Simulation summary

## C10H8N4I4 in P-1, no. 2
r²SCAN+rVV10 results
hole effective mass at 11° from [1−10]: 2.1 m_0
hole effective mass at 19° from [101]: 6.2 m_0
hole effective mass at 17° from [11−1]: 18 m_0

## BaCuCm2O5 in P4/mbm, no. 127
r2SCAN results
hole effective mass in the ab plane: 9.9 m_0
effective hole mass along the crystallographic c axis: 9.0 m_0

## Br6InNaSn2 in P1, no. 1
r²SCAN+rVV10 results
hole effective mass at 21° from [1−10]: 1.8 m_0
hole effective mass at 12° from [110]: 2.2 m_0
effective mass of holes at 19° to the ab-plane normal: 4.7 m_0

## Cl8CuMg3 in C2/m, no. 12
r²SCAN+rVV10 results
hole eff. mass (15° from a): 3.0 m_0
b-axis hole mass m_h,b: 6.7 m_0
effective mass of holes at 15° to the ab-plane normal: 7.5 m_0

## C34H18O2 in C2, no. 5
r²SCAN+rVV10 results
b-axis hole mass m_h,b: 1.6 m_0
effective mass of holes at 15° to the ab-plane normal: 26 m_0

## Ag2BaS4Ti in I222, no. 23
r2SCAN results
effective hole mass along the crystallographic c axis: 0.25 m_0
hole effective mass along [100]: 0.50 m_0
b-axis hole mass m_h,b: 0.57 m_0

## Fr2H2Se in C2/c, no. 15
r²SCAN+rVV10 results
hole effective mass at 3° from [10−1]: 2.0 m_0
b-axis hole mass m_h,b: 2.4 m_0
hole effective mass at 3° from [101]: 2.5 m_0

## hexagonal trisodium antimonide
r²SCAN+rVV10 results
hole effective mass in the ab plane: 1.1 m_0
effective hole mass along the crystallographic c axis: 3.9 m_0

## GaLiO4Pd in Imma, no. 74
r2SCAN results
hole effective mass along [100]: 0.72 m_0
effective hole mass along the crystallographic c axis: 2.2 m_0
b-axis hole mass m_h,b: 7.5 m_0

## (N2H5)2(C6O4Cl2) in P21/c
r²SCAN+rVV10 results
b-axis hole mass m_h,b: 3.3 m_0
hole eff. mass (6° from a): 23 m_0

## Cs3F9Hg2 in P-3m1, no. 164
r2SCAN results
hole effective mass in the ab plane: 2.1 m_0
effective hole mass along the crystallographic c axis: 15 m_0

## LuNaPo2 in R-3m, no. 166
r²SCAN+rVV10 results
hole effective mass in the ab plane: 0.29 m_0
effective hole mass along the crystallographic c axis: 2.2 m_0